Simulation summary

r2SCAN run on monoclinic Mg2Pd5Zn5 (space group C2/m, no. 12) finished: states at the Fermi level per eV per atom of its element (Pd 4d) = 0.15, states at the Fermi level per eV per atom of its element (Zn 3d) = 0.007
r2SCAN run on orthorhombic Cu2SiS3 (space group Imm2, no. 44) finished: elastic constant (C44) = 54.2 GPa, elastic constant (C55) = 51.9 GPa, elastic constant (C66) = 24.6 GPa
r2SCAN, from the optical spectrum run on Ho3Zr2Al4 (space group P63/mcm) finished: plasma energy of the free electrons = 1.98 eV
r2SCAN run on cubic MnRhIrGa (space group F-43m, no. 216) finished: states at Fermi level with spin-orbit coupling = 0.45 per eV per atom
r2SCAN run on cubic Pr3Os4Ge13 (space group Pm-3n, no. 223) finished: states at Fermi level with spin-orbit coupling = 0.49 per eV per atom
EAM (force field) run on monoclinic Au3CuAg2 (space group C2/m, no. 12), +3% uniaxial strain along [010] finished: volume = 16.1 Å³ per atom
r2SCAN run on hexagonal Zr6AgBi2 (space group P-62m, no. 189) finished: shear modulus = 51.3 GPa, Young's modulus = 133 GPa, Poisson ratio = 0.30, density = 8.56 g/cm³, hydrostatic bulk modulus = 108 GPa, universal anisotropy index = 0.29
r2SCAN run on cubic diamond (carbon), complex formed by substitutional As and substitutional Sn (As_{C}–Sn_{C}) (remark: As_C–Sn_C(+1) may not be converged; As_C–Sn_C(0) may not be converged) finished: transition level above valence band (+1/0) = 3.89 eV
PET-OMAD-S (machine-learned potential) run on tetragonal Zr6WPt (space group I4/mmm, no. 139), at 1.5 GPa finished: lowest optical phonon at the zone centre (negative if imaginary) = 95.37 cm⁻¹
r2SCAN+rVV10 run on orthorhombic ordered Cs0.2Rb0.8H (space group Immm, no. 71) finished: energy above hull = 6 meV/atom, cohesive energy = 1.86 eV/atom, density = 2.92 g/cm³
r2SCAN run on orthorhombic ZrRhZn (space group Cmcm, no. 63) finished: unscreened plasma energy of free electrons = 4.80 eV, least unscreened plasma energy over polarisations = 3.66 eV, lowest plasmon = 14.35 eV, plasmonic quality −ε1/ε2 at 633 nm = 0.02, sunlight absorbed by an opaque piece = 44 %, daylight through a 10 nm film = 31 %
HSE06 run on glassy O66.67Ti33.33, holes trapped by the film itself (remark: this method missed its lab check; a learned potential made the glass) finished: standard deviation over sites of the vertical level above valence band (charge +1 to 0) = 0.14 eV
r2SCAN run on rhombohedral ordered ScSe0.5S0.5 (space group R3m, no. 160) finished: formation energy = -1.98 eV per atom
SCAN+rVV10 run on Cd5SSe4 (space group I-4m2) finished: electron effective mass = 0.09 electron masses
r2SCAN run on trigonal LiBaCoH6 (space group P312, no. 149) finished: nearest neighbours (Co–H) = 1.53 Å, nearest neighbours (Li–H) = 1.94 Å, nearest neighbours (Ba–H) = 2.53 Å
r2SCAN run on tetragonal Ti2Mn2Ir2GaGe (space group P-4m2, no. 115) finished: mean interband ε2 from 800 to 2500 nm = 31
r2SCAN run on orthorhombic Cu2GeTe2Se (space group Cmc2_1, no. 36) finished: magnetic moment = 0.00 μB per atom
r2SCAN+rVV10 run on cubic ordered Cs0.25Na0.75PbCl3 (space group Im-3, no. 204) finished: formation energy = -1.70 eV per atom
r2SCAN run on tetragonal ordered Fe2CoSn0.5Si0.5 (space group P-4m2, no. 115) finished: reflectance (450 nm) = 53 %, reflectance (550 nm) = 56 %, reflectance (633 nm) = 59 %, reflectance (650 nm) = 59 %
r2SCAN run on rhombohedral Sc4Rh2PtIn (space group R-3m, no. 166) finished: resistivity times mean free path along worst axis = 12.7 ×10⁻¹⁶ Ω m²
r2SCAN run on tetragonal SrAuGe3 (space group I4mm, no. 107) finished: states at the Fermi level = 0.25 per eV per atom
r2SCAN run on Ta3NiH4 (space group R3c) finished: formation energy = -0.06 eV per atom
r2SCAN+rVV10 run on Fd-3m zinc aluminate (110) grown on Pm-3m barium stannate (110), coincidence cell 2 finished: work of separation = 2.99 J/m², shortest distance across = 1.84 Å, interface dipole = 1.13 eV
r2SCAN+U+rVV10 run on monoclinic vanadium disulfate (space group C2/m, no. 12), at 300 K finished: median speed (heat carriers along the worst direction) = 1.4 km/s
r2SCAN+rVV10 run on tetragonal CmTe2O5Br (space group I4/mmm, no. 139) finished: net moment = 0.00 μB per formula unit
r2SCAN+rVV10 shifted to the HSE06 gap run on monoclinic C11H13FO4 (space group C2, no. 5) finished: refractive index at long wavelengths = 1.67, electronic permittivity = 2.80, refractive index at 589 nm = 1.70, birefringence at long wavelengths = 0.092, birefringence at 589 nm = 0.101, Abbe number = 34
r2SCAN run on orthorhombic La3CuGa2 (space group Pnma, no. 62) finished: computed band gap = 0.00 eV
r2SCAN run on FeTiTe (space group F-43m) finished: shear modulus = 83.1 GPa, Young's modulus = 212 GPa, Poisson ratio = 0.28, density = 7.70 g/cm³, hydrostatic bulk modulus = 157 GPa, universal anisotropy index = 0.23
r2SCAN run on orthorhombic CsIn3Pb (space group Cmcm, no. 63) finished: magnetic moment = 0.00 μB per atom
r2SCAN+rVV10 run on monoclinic Tl3PuSb2Te6 (space group C2/m, no. 12) finished: energy above hull = 9 meV/atom, cohesive energy = 3.12 eV/atom, density = 7.56 g/cm³, formation energy with spin-orbit coupling = -0.458 eV/atom
r2SCAN run on Mg3NiRh2Zn3 (space group P-62m) finished: plasma frequency = 5.21 eV, rms Fermi velocity = 6.54 ×10⁵ m/s, resistivity times mean free path = 13.1 ×10⁻¹⁶ Ω m², lowest plasma frequency = 4.25 eV, highest plasma frequency = 5.63 eV, resistivity times mean free path along best axis = 11.5 ×10⁻¹⁶ Ω m²
RPA+ on r2SCAN's orbitals run on Si3N4, S migration by the interstitial mechanism, β-phase, charge -2 (remark: this method missed its lab check) finished: migration barrier (along [0 0 1]) = 0.09 eV